Crystal	Theory	Remark	Vibrational entropy S$_{vib}$ at 300 K [k_B per atom]	ZPVE [meV atom⁻¹]
non-crystalline Si$_{0.78}$La$_{0.22}$O$_{1.47}$N$_{0.28}$	r2SCAN+rVV10	a learned potential made the glass	1.90	95.0
amorphous Si45Y35B20 oxide	r2SCAN+rVV10	a learned potential made the glass	1.92	94.7
non-crystalline (Ta$_{2}$O$_{5}$)$_{0.397}$(TiO$_{2}$)$_{0.529}$(Bi$_{2}$O$_{3}$)$_{0.074}$	r2SCAN+rVV10	a learned potential made the glass	2.39	71.0
a-Co$_{40}$Fe$_{40}$Y$_{20}$ (at.%)	r2SCAN meta-GGA	a learned potential made the glass	3.96	32.4
non-crystalline Si$_{54}$N$_{25}$H$_{21}$ (at.%, ρ = 2.555 g/cm³)	r2SCAN+rVV10	a learned potential made the glass	1.52	117
a-W$_{62}$Si$_{38}$	r2SCAN meta-GGA	a learned potential made the glass	3.72	38.6
non-crystalline Si$_{19}$B$_{38}$C$_{43}$ (at.%, ρ = 2.527 g/cm³)	r2SCAN+rVV10	a learned potential made the glass	0.972	120
non-crystalline (HfO$_{2}$)$_{0.964}$(Al$_{2}$O$_{3}$)$_{0.036}$	r2SCAN+rVV10	a learned potential made the glass	2.39	68.9
amorphous In73Ga27 oxide	r2SCAN+rVV10	a learned potential made the glass	2.63	62.7
amorphous Ge15In15Te70	r2SCAN+rVV10	a learned potential made the glass	5.82	18.9
non-crystalline Ag$_{5}$Se$_{95}$	r2SCAN+rVV10	a learned potential made the glass	5.45	23.2
non-crystalline (SnO$_{2}$)$_{0.736}$(MgO)$_{0.228}$(Ga$_{2}$O$_{3}$)$_{0.036}$	r2SCAN+rVV10	a learned potential made the glass	2.29	69.4
non-crystalline (SiO$_{2}$)$_{0.936}$(B$_{2}$O$_{3}$)$_{0.064}$	r2SCAN+rVV10	a learned potential made the glass; the cells have voids	1.66	108
amorphous Ge34Sb19Te47	r2SCAN+rVV10	a learned potential made the glass	5.59	20.2
amorphous Fe79B8P7Co6	r2SCAN meta-GGA	a learned potential made the glass	3.28	42.4
a-Fe$_{61}$B$_{21}$P$_{18}$	r2SCAN meta-GGA	a learned potential made the glass	2.85	52.7
non-crystalline Ge$_{48}$Se$_{52}$	r2SCAN+rVV10	a learned potential made the glass	4.82	26.3
non-crystalline Ge$_{8}$Sb$_{19}$Te$_{18}$S$_{55}$	r2SCAN+rVV10	a learned potential made the glass	4.53	32.6
non-crystalline Ge$_{15}$As$_{18}$Se$_{67}$	r2SCAN+rVV10	a learned potential made the glass	4.94	27.4
non-crystalline Si$_{0.65}$Al$_{0.3}$Y$_{0.05}$O$_{0.644}$N$_{0.787}$	r2SCAN+rVV10	a learned potential made the glass	1.47	102
amorphous Si74Li20Ca6 oxide	r2SCAN+rVV10	a learned potential made the glass	1.80	98.3
non-crystalline Si$_{0.78}$Zr$_{0.22}$O$_{1.43}$N$_{0.38}$	r2SCAN+rVV10	a learned potential made the glass	1.70	98.2
amorphous Ta59Y35Ti6 oxide	r2SCAN+rVV10	a learned potential made the glass	2.44	69.2
a-Fe$_{67}$Co$_{18}$Nb$_{8}$B$_{7}$	r2SCAN meta-GGA	a learned potential made the glass; some cells are partly ordered	3.38	40.5